Simulation summary

In4Hf2SnO12 in P1 by PBEsol => unit cell volume 232.2 Å³, number of formula units Z 1
SnGe3 in R3m by r2SCAN => unit cell volume (hexagonal axes, 12 atoms) 310.3 Å³
Al4NPAs2 in R3m by PBEsol => unit cell volume (hexagonal axes, 24 atoms) 454.1 Å³, volume per atom 18.92 Å³
Cs3Bi2Ta3O12 in C2/m by r2SCAN+rVV10 => unit cell volume 801.6 Å³, number of atoms in the cell 40
LaFe3O6 in C2/m by r2SCAN+U => unit cell volume (20 atoms) 267.0 Å³, volume per atom 13.35 Å³
Cs2MgGe3Se8 in P212121 by MS2 => unit cell volume 1846 Å³, number of formula units Z 4
Cr12GaSn2 in I4/m by PBEsol => unit cell volume 372.0 Å³, number of formula units Z 2
Lu2Sn2O7 in Fd-3m by r2SCAN => unit cell volume (88 atoms) 1093 Å³
BiAlPAs in Pmm2 by PBE => unit cell volume 113.2 Å³, number of formula units Z 1
AgGaSnO2 in P-1 by r2SCAN+rVV10 => unit cell volume (Z = 12) 880.2 Å³
Ba2PbO3 in P21/c by HSE06 => unit cell volume (24 atoms) 505.2 Å³, volume per atom 21.05 Å³
chalcopyrite copper aluminum sulfide by r2SCAN => unit cell volume (Z = 4) 293.7 Å³
Ti2Ag in I4/mmm by TM => unit cell volume 101.2 Å³, number of formula units Z 2
CeY2In3 in P4/mmm by HSE06 (remark: doubtful) => unit cell volume (6 atoms) 164.5 Å³
antifluorite diberyllium carbide by SevenNet-l3i5 (machine-learned potential) => unit cell volume (12 atoms) 81.06 Å³, volume per atom 6.755 Å³
YTl3O in P4/nmm by r2SCAN+rVV10 => unit cell volume 239.5 Å³, number of formula units Z 2